First-principles data

Crystal & Space group & System & Theory & Remark & Result \\
\hline
SrPbSSe & R3m, No. 160 & - & r²SCAN & - & wavenumber of the lowest-lying optical phonon at the Brillouin zone centre (negative if imaginary) 50.80 cm^-1; average lattice thermal conductivity at 300 K 1.363 W/(m·K); lattice thermal conductivity perpendicular to the c axis at 300 K 1.383 W/(m·K); lattice contribution to the c-axis thermal conductivity at 300 K 1.325 W/(m·K); average κL at 300 K (isotopically pure) 1.368 W/(m·K) \\
ordered Ga0.2Al0.8N & R3m, No. 160 & P = 2 GPa & r²SCAN & doubtful: the differences between the cells may be largely numerical noise or rounding & wavenumber of the lowest-lying optical phonon at the Brillouin zone centre (negative if imaginary) 112.3 cm^-1 \\
Ba4P2FBr & P2/m, No. 10 & - & r²SCAN & - & wavenumber of the lowest-lying optical phonon at the Brillouin zone centre (negative if imaginary) -84.63 cm^-1 \\
KAgF2 & R-3m, No. 166 & - & GGA-PBEsol & - & wavenumber of the lowest-lying optical phonon at the Brillouin zone centre (negative if imaginary) 91.20 cm^-1; ⟨ε∞⟩ 2.584; static refractive index n(0) averaged over directions 1.608; double refraction (ne − no) -0.074 \\
Ti5Ru & Cmmm, No. 65 & - & r²SCAN & - & wavenumber of the lowest-lying optical phonon at the Brillouin zone centre (negative if imaginary) 120.7 cm^-1 \\
LaZrCo2Si2 & P-3m1 & -2% biaxial strain in the (0001) plane & SevenNet-l3i5 (machine-learned potential) & - & wavenumber of the lowest-lying optical phonon at the Brillouin zone centre (negative if imaginary) 89.80 cm^-1 \\
ordered W0.5Mo1.5Nb & P4/mmm, No. 123 & - & GGA-PBEsol & - & wavenumber of the lowest-lying optical phonon at the Brillouin zone centre (negative if imaginary) 87.65 cm^-1; phonon-limited basal-plane resistivity at 300 K 4.306 μΩ-cm; ρc (phonon-limited, 300 K) 5.454 μΩ-cm; EPC constant λ 0.257; electron mean free path λ (300 K) 17.42 nm \\
MgLiVO4 & Cmcm, No. 63 & P = 5 GPa & vdW-DF2 & - & wavenumber of the lowest-lying optical phonon at the Brillouin zone centre (negative if imaginary) 113.6 cm^-1 \\
Bi2ScAlO6 & R3, No. 146 & +0.75% (0001) biaxial strain & GGA-PBEsol & - & wavenumber of the lowest-lying optical phonon at the Brillouin zone centre (negative if imaginary) 75.12 cm^-1; ⟨ε∞⟩ 6.236; static refractive index n(0) averaged over directions 2.497; double refraction (ne − no) -0.075 \\
SrLa2AlO & P4/mmm, No. 123 & - & GGA-PBEsol & - & wavenumber of the lowest-lying optical phonon at the Brillouin zone centre (negative if imaginary) 73.18 cm^-1; phonon-limited basal-plane resistivity at 300 K 30.00 μΩ-cm; ρc (phonon-limited, 300 K) 38.89 μΩ-cm; EPC constant λ 0.297; electron mean free path λ (300 K) 7.201 nm \\
SnPbSeTe & Pmn2_1, No. 31 & - & r2SCAN+rVV10 & - & wavenumber of the lowest-lying optical phonon at the Brillouin zone centre (negative if imaginary) 21.72 cm^-1 \\
Ca2Zn2Al & Immm & - & LDA & - & wavenumber of the lowest-lying optical phonon at the Brillouin zone centre (negative if imaginary) 107.3 cm^-1 \\